Calculated properties

zinc-blende SnGe; GFN1-xTB (tight binding); unit-cell volume 226.3 Å³; number of formula units Z 4; volume per atom 28.29 Å³
orthorhombic GaAl2BSb4 (Imm2, #44); PET-OMat-S (machine-learned potential); unit-cell volume (Z = 2) 429.6 Å³
hexagonal MgCo6GaGe5 (P-6m2, #187); r²SCAN; unit-cell volume (13 atoms) 170.2 Å³
orthorhombic Sn3Ge5 (Pmm2, #25); GGA-PBEsol; unit-cell volume 217.0 Å³; number of formula units Z 1
Sc4SiGe3 (Cm); GGA-PBEsol; unit-cell volume (16 atoms) 293.3 Å³
hexagonal WSiC2 (P63mc, #186); MACE-MPA-0 (machine-learned potential); unit-cell volume (8 atoms) 91.86 Å³
triclinic GaAl2V3O12 (P-1, #2); HSE; unit-cell volume 430.9 Å³; number of formula units Z 2; volume per atom 11.97 Å³
Pr2Pt2In (P4/mbm); r²SCAN; unit-cell volume 242.3 Å³; number of atoms in the cell 10; volume per atom 24.23 Å³
Ti3C2Si (P63/mmc); GGA-PBEsol; unit-cell volume 140.9 Å³; number of formula units Z 2
thortveitite-type Sc2Si2O7; MACE-MPA-0 (machine-learned potential); unit-cell volume (Z = 2) 261.1 Å³
NiCoSe2 (P-3m1); GGA-PBE; unit-cell volume 60.36 Å³; number of formula units Z 1
RuRh4 (R-3m); optB86b-vdW; unit-cell volume (hexagonal axes) 206.1 Å³; number of atoms in the cell 15; volume per atom 13.74 Å³
trigonal HfO2 (P-3m1, #164); GGA-PBE; unit-cell volume 52.41 Å³; number of atoms in the cell 3
monoclinic C3N3Cl3 (C2/c, #15); r²SCAN+rVV10; unit-cell volume (36 atoms) 607.3 Å³
tetragonal LiRuBr4 (I-4, #82); GGA-PBEsol; unit-cell volume 368.7 Å³; number of formula units Z 2
monoclinic RuNi2Cu3 (Pm, #6); r²SCAN; unit-cell volume 69.09 Å³; number of atoms in the cell 6